DFT results

With r²SCAN, we obtain for CaGa<sub>2</sub>SiO<sub>6</sub> in C2/c an electron density of states mass of 0.43 m_e, an effective density of conduction states at 300 K of 7.2e+18 per cm³, a distance to the next conduction band of 1.92 eV, a hole mass of 2.9 m_e, a hole density of states mass of 2.9 m_e and an effective density of valence states at 300 K of 1.3e+20 per cm³.